{"compound": "orthorhombic Au₂Ca₇Pt₂", "space_group": "Imm2", "method": "r2SCAN", "elastic constant (C44) [GPa]": 10.7, "elastic constant (C55) [GPa]": 27.7, "elastic constant (C66) [GPa]": 24.1}
{"compound": "monoclinic GeO₅Sc₂", "space_group": "C2/c", "method": "r2SCAN", "elastic constant (C44) [GPa]": 62.1, "elastic constant (C55) [GPa]": 71.9, "elastic constant (C66) [GPa]": 47.3, "elastic constant (C15) [GPa]": -17.6, "elastic constant (C25) [GPa]": -5.0, "elastic constant (C35) [GPa]": 9.9}
{"compound": "monoclinic CKNSe", "space_group": "P2₁/c", "method": "r2SCAN+rVV10", "elastic constant (C11) [GPa]": 20.8, "elastic constant (C12) [GPa]": 8.5, "elastic constant (C13) [GPa]": 13.7, "elastic constant (C22) [GPa]": 29.0, "elastic constant (C23) [GPa]": 11.4, "elastic constant (C33) [GPa]": 14.8}
{"compound": "orthorhombic InMgZr", "space_group": "Amm2", "method": "r2SCAN", "elastic constant (C44) [GPa]": 59.3, "elastic constant (C55) [GPa]": 58.5, "elastic constant (C66) [GPa]": 75.9}
{"compound": "orthorhombic BiNi₂Sn", "space_group": "Pmmn", "method": "r2SCAN", "elastic constant (C44) [GPa]": 66.4, "elastic constant (C55) [GPa]": 40.6, "elastic constant (C66) [GPa]": 70.1}